Q: What does MACE-MPA-0 (machine-learned potential) give for the samarium ruthenium silicide SmRu3Si2 in No. 191?
A: The cell volume V (Z = 1) is 99.37 Å³.

Task: estimate the HSE result for the scandium aluminum nitride ScAl2N3 in No. 187.
Answer: conventional cell volume 132.3 Å³ and number of atoms in the cell 12

Q: What does MACE-MPA-0 (machine-learned potential) give for the aluminum tantalum niobium oxide Al2TaNbO8 in No. 3?
A: The volume of the conventional unit cell is 124.9 Å³, the number of formula units Z is 1 and the volume per atom is 10.41 Å³.

Task: estimate the r²SCAN result for the Sc-Ir-Cu compound Sc3Ir2Cu in No. 123.
Answer: unit cell volume (Z = 1) 100.4 Å³

Q: What does PET-OMat-S (machine-learned potential) give for Zn3CdSe2Te2 in No. 6?
A: The unit cell volume (8 atoms) is 224.9 Å³ and the volume per atom is 28.11 Å³.

Task: estimate the PET-OMat-S (machine-learned potential) result for Hg3Mg6Se4S2Te3 in Cm.
Answer: cell volume V 1054 Å³, number of atoms in the cell 36 and volume per atom 29.29 Å³

Task: estimate the GGA-PBEsol result for the Fe-Mo-Al compound Fe3MoAl2 in No. 156.
Answer: unit cell volume (Z = 1) 74.93 Å³

Task: estimate the CHGNet 0.3.0 (machine-learned potential) result for SbRuO3 in No. 161 (remark: doubtful: it relaxed to a cell whose proportions differ from the given one's by over 8%).
Answer: volume of the conventional unit cell (hexagonal axes, Z = 6) 373.8 Å³

Task: estimate the GGA-PBEsol result for γ-WO3.
Answer: cell volume V (Z = 8) 439.8 Å³ and volume per atom 13.74 Å³

Q: What does r²SCAN give for MoCrB3 in Cmcm?
A: The unit cell volume (20 atoms) is 173.6 Å³.

Q: What does PET-MAD-S 1.6 (machine-learned potential) give for ordered HgS0.2Te0.8 in No. 44?
A: The cell volume (20 atoms) is 669.3 Å³.

Q: What does r²SCAN give for the cerium iridium silicide CeIr2Si2 in No. 129?
A: The volume of the conventional unit cell is 170.4 Å³, the number of atoms in the cell is 10 and the volume per atom is 17.04 Å³.

Task: estimate the r²SCAN result for the nickel palladium boride NiPd7B4 in No. 8.
Answer: unit-cell volume (Z = 2) 296.9 Å³

Task: estimate the HSE result for trigonal K2GeF6.
Answer: cell volume (9 atoms) 132.7 Å³ and volume per atom 14.74 Å³

Task: estimate the HSEsol result for Sn2AgSbSe4 in No. 65.
Answer: volume of the unit cell (Z = 2) 393.0 Å³

Q: What does r²SCAN give for the titanium nickel silicide Ti2Ni3Si4 in No. 164?
A: The unit cell volume (9 atoms) is 126.3 Å³.

Q: What does rev-vdW-DF2 give for GeInSb3Te7 in No. 156?
A: The unit cell volume (Z = 1) is 376.1 Å³.

Q: What does GGA-PBEsol give for the strontium copper oxide Sr2CuO3 in No. 71?
A: The volume of the unit cell is 170.2 Å³, the number of formula units Z is 2 and the volume per atom is 14.18 Å³.

Task: estimate the GAM result for MgHF in No. 129.
Answer: volume of the conventional unit cell (6 atoms) 59.64 Å³

Q: What does r²SCAN+D3(BJ) give for SnSTe in No. 156?
A: The unit-cell volume (12 atoms) is 327.7 Å³.

Q: What does r²SCAN+U give for the cesium actinium neptunium oxide Cs2AcNp2O7 in No. 4?
A: The cell volume (Z = 2) is 462.5 Å³.

Task: estimate the r²SCAN result for Mg3H5F in No. 10.
Answer: unit cell volume (Z = 2) 184.0 Å³

Q: What does rVV10 give for Ga3TeSe2 in Cm?
A: The unit-cell volume is 665.8 Å³ and the number of atoms in the cell is 24.

Task: estimate the r²SCAN result for the V-Ga compound VGa in No. 63.
Answer: cell volume V (8 atoms) 111.3 Å³

Q: What does r²SCAN+rVV10 give for AlSn3Sb3 in P3m1?
A: The unit cell volume (Z = 1) is 207.8 Å³ and the volume per atom is 29.68 Å³.

Q: What does GGA-PBEsol give for the thallium copper oxide TlCuO in No. 11?
A: The cell volume is 219.7 Å³, the number of formula units Z is 4 and the volume per atom is 18.31 Å³.

Task: estimate the PET-OMat-S (machine-learned potential) result for the Hf-Ti-In compound HfTi6In in No. 187.
Answer: volume of the unit cell 148.3 Å³, number of formula units Z 1 and volume per atom 18.53 Å³

Task: estimate the BEEF-vdW result for the potassium oxide K2O2 in No. 64.
Answer: volume of the conventional unit cell 324.5 Å³, number of atoms in the cell 16 and volume per atom 20.28 Å³

Q: What does DFT-LDA give for the cesium copper carbide CsCuC2 in No. 123?
A: The volume of the conventional unit cell (Z = 1) is 102.8 Å³.

Task: estimate the HSE result for ZnRb2GeTe4 in No. 121.
Answer: unit cell volume (Z = 2) 563.0 Å³ and volume per atom 35.19 Å³

Task: estimate the SevenNet-0 (machine-learned potential) result for SnCO4 in C2/m.
Answer: cell volume V (24 atoms) 337.0 Å³ and volume per atom 14.04 Å³

Q: What does r²SCAN+U give for the copper cadmium palladium oxide CuCdPdO4 in No. 74?
A: The volume of the conventional unit cell is 337.4 Å³, the number of atoms in the cell is 28 and the volume per atom is 12.05 Å³.